{"formula": "Ni2MnTe3", "sg": "P21/m", "xc": "DFT-r2SCAN", "crystal density [g/cm^3]": 6.58, "decomposition energy ΔEd (compound minus competing phases) [meV/atom]": 47, "cohesive energy [eV per atom]": 3.51, "density of states at the Fermi level [per eV per atom]": 0.64}
{"formula": "Ta4Au2CN", "sg": "P-3m1", "xc": "DFT-r2SCAN", "bulk resistivity times mean free path along the axis where the product is largest [×10⁻¹⁶ Ω m²]": 22.1}
{"formula": "MgSiTeO6", "sg": "P-31c", "case": "(0001) slab, terminated by a half layer of Mg over 3 O, from the bulk band edges", "xc": "DFT-HSE06", "valence band maximum below the vacuum level [eV]": 7.68}
{"formula": "Zr4C2Bi", "sg": "R-3m", "xc": "DFT-r2SCAN", "principal component of the electric field gradient at the carbon site [×10²¹ V/m²]": 0.12, "carbon electric field gradient (EFG) asymmetry parameter": 0.00, "principal component of the electric field gradient at the bismuth site [×10²¹ V/m²]": -58.3, "bismuth electric field gradient (EFG) asymmetry parameter": 0.00, "unsigned quadrupole coupling constant (QCC) of Bi [MHz]": 595, "highest nuclear quadrupole resonance frequency of bismuth [MHz]": 99.2}